Crystal & Symmetry & Functional & Result \\
\hline
Ti$_{3}$ZnAl$_{2}$ & #123 & SevenNet-l3i5 (machine-learned potential) & unit cell volume (6 atoms) 94.84 Å³ \\
AlB2-type niobium diboride & - & DFT (PBE) & cell volume (3 atoms) 27.81 Å³; volume per atom 9.270 Å³ \\
FeAl (iron monoaluminide) & #221 & r2SCAN meta-GGA & volume of the unit cell (2 atoms) 25.20 Å³; volume per atom 12.60 Å³ \\
YFe$_{3}$ & #166 & RPBE & unit cell volume (hexagonal axes) 572.8 Å³; number of formula units Z 9 \\
NiB (nickel monoboride) & #194 & RPBE & unit cell volume (4 atoms) 35.01 Å³ \\
KAg$_{2}$F$_{2}$ & #166 & r2SCAN meta-GGA & unit cell volume (hexagonal axes) 245.4 Å³; number of atoms in the cell 15; volume per atom 16.36 Å³ \\
Sn$_{4}$S$_{5}$Se$_{3}$ & #8 & DFT (PBE) & unit-cell volume 630.3 Å³; number of formula units Z 2 \\
MgNi$_{2}$O$_{3}$ & #164 & r²SCAN+U & unit cell volume 55.14 Å³; number of atoms in the cell 6; volume per atom 9.190 Å³ \\
SrAsH & Cmcm & r2SCAN meta-GGA & unit cell volume 242.8 Å³; number of formula units Z 4 \\
TlInS2-III & P63/mmc & r2SCAN meta-GGA & unit-cell volume 193.3 Å³; number of atoms in the cell 8; volume per atom 24.16 Å³ \\
Ba2HfIrO6 & #194 & r2SCAN meta-GGA & unit cell volume 562.0 Å³; number of atoms in the cell 40; volume per atom 14.05 Å³ \\
Mo$_{4}$C$_{15}$O$_{4}$N$_{3}$Cl$_{8}$ & #38 & r²SCAN+rVV10 & unit-cell volume 947.9 Å³; number of atoms in the cell 68 \\